At the r2SCAN level, BaIn2O4 (space group P21/m, #11) shows a mean Bader effective charge QB of Ba of 1.57 e, a mean Bader effective charge QB of In of 1.90 e and a mean Bader effective charge QB of O of -1.34 e. At the r²SCAN+rVV10 level, BaSr2Zn2Ga2 (space group R-3m, #166) shows a mean Bader effective charge QB of Ba of 1.20 e, a mean Bader effective charge QB of Sr of 1.07 e, a mean Bader effective charge QB of Zn of -0.56 e and a mean Bader effective charge QB of Ga of -1.11 e. At the r2SCAN level, Y2Ga2Al (space group Immm, #71) shows a mean Bader effective charge QB of Y of 1.53 e, a mean Bader effective charge QB of Ga of -1.71 e and a mean Bader effective charge QB of Al of 0.36 e. According to r²SCAN+rVV10, Pb2BrCl3 (space group P3m1, #156) has a mean Bader effective charge QB of Pb of 1.30 e, a mean Bader effective charge QB of Br of -0.59 e and a mean Bader effective charge QB of Cl of -0.67 e. According to r2SCAN, Hg3TeO6 (space group Ia-3) has a mean Bader effective charge QB of Hg of 1.08 e, a mean Bader effective charge QB of Te of 3.36 e and a mean Bader effective charge QB of O of -1.10 e. According to r2SCAN, Y3IrC4 (space group Immm, #71) has a mean Bader effective charge QB of Y of 1.74 e, a mean Bader effective charge QB of Ir of -0.40 e and a mean Bader effective charge QB of C of -1.21 e. At the r2SCAN level, Sc2MgPt3 (space group P4/mmm) shows a mean Bader effective charge QB of Sc of 1.69 e, a mean Bader effective charge QB of Mg of 1.62 e and a mean Bader effective charge QB of Pt of -1.67 e. At the r2SCAN level, BaAgB3S6 (space group Cc, #9) shows a mean Bader effective charge QB of Ag of 0.46 e, a mean Bader effective charge QB of Ba of 1.55 e, a mean Bader effective charge QB of B of 1.77 e and a mean Bader effective charge QB of S of -1.22 e. According to r²SCAN+rVV10, CuNi2Se3 (space group P21/m, #11) has a mean Bader effective charge QB of Cu of 0.41 e, a mean Bader effective charge QB of Ni of 0.36 e and a mean Bader effective charge QB of Se of -0.38 e. At the r2SCAN level, Y2AgAu4Al3 (space group P-4m2, #115) shows a mean Bader effective charge QB of Y of 1.81 e, a mean Bader effective charge QB of Ag of -0.31 e, a mean Bader effective charge QB of Au of -2.04 e and a mean Bader effective charge QB of Al of 1.61 e. At the r²SCAN+rVV10 level, Rb2OsBr4F2 (space group C2/m, #12) shows a mean Bader effective charge QB of Rb of 0.86 e, a mean Bader effective charge QB of Os of 1.59 e, a mean Bader effective charge QB of Br of -0.50 e and a mean Bader effective charge QB of F of -0.66 e. At the r²SCAN+rVV10 level, Cr2VTe6 (space group C2/m, #12) shows a mean Bader effective charge QB of Cr of 0.93 e, a mean Bader effective charge QB of V of 1.16 e and a mean Bader effective charge QB of Te of -0.50 e. At the r²SCAN+U level, ZnNi2TeO6 (space group Pnnm, #58) shows a mean Bader effective charge QB of Zn of 1.39 e, a mean Bader effective charge QB of Ni of 1.36 e, a mean Bader effective charge QB of Te of 3.42 e and a mean Bader effective charge QB of O of -1.25 e. According to r²SCAN+rVV10, lead monotelluride (PbTe) (space group Pm-3m, #221) has a mean Bader effective charge QB of Pb of 0.73 e and a mean Bader effective charge QB of Te of -0.73 e. According to r2SCAN, TaNbGaC (space group P-6m2, #187) has a mean Bader effective charge QB of Ta of 1.36 e, a mean Bader effective charge QB of Nb of 1.26 e, a mean Bader effective charge QB of Ga of -0.68 e and a mean Bader effective charge QB of C of -1.94 e. At the r2SCAN level, Nb14RhZn (space group Cmmm, #65) shows a mean Bader effective charge QB of Nb of 0.15 e, a mean Bader effective charge QB of Rh of -1.51 e and a mean Bader effective charge QB of Zn of -0.64 e. At the r2SCAN level, Zr2Au2In (space group P4/mbm, #127) shows a mean Bader effective charge QB of Zr of 1.70 e, a mean Bader effective charge QB of Au of -1.66 e and a mean Bader effective charge QB of In of -0.08 e. At the r²SCAN+rVV10 level, BaGeP (space group P21/m, #11) shows a mean Bader effective charge QB of Ba of 1.36 e, a mean Bader effective charge QB of Ge of -0.13 e and a mean Bader effective charge QB of P of -1.24 e. At the r2SCAN level, CaAg7Ga5 (space group Imm2, #44) shows a mean Bader effective charge QB of Ca of 1.42 e, a mean Bader effective charge QB of Ag of -0.24 e and a mean Bader effective charge QB of Ga of 0.05 e. At the r2SCAN level, Nb3Mo2Rh (space group Cmmm) shows a mean Bader effective charge QB of Nb of 0.81 e, a mean Bader effective charge QB of Mo of -0.56 e and a mean Bader effective charge QB of Rh of -1.29 e. According to r²SCAN+rVV10, KTl3Br4 (space group Cmmm, #65) has a mean Bader effective charge QB of K of 0.84 e, a mean Bader effective charge QB of Tl of 0.67 e and a mean Bader effective charge QB of Br of -0.71 e. According to r²SCAN+rVV10, BaSrAs (space group F-43m) has a mean Bader effective charge QB of Ba of 1.06 e, a mean Bader effective charge QB of Sr of 1.27 e and a mean Bader effective charge QB of As of -2.32 e. According to r2SCAN, RhPdAs (space group F-43m, #216) has a mean Bader effective charge QB of Rh of -0.08 e, a mean Bader effective charge QB of Pd of -0.08 e and a mean Bader effective charge QB of As of 0.16 e. According to r2SCAN, ZrPdZn (space group P63/mmc) has a mean Bader effective charge QB of Zr of 1.32 e, a mean Bader effective charge QB of Pd of -1.16 e and a mean Bader effective charge QB of Zn of -0.16 e.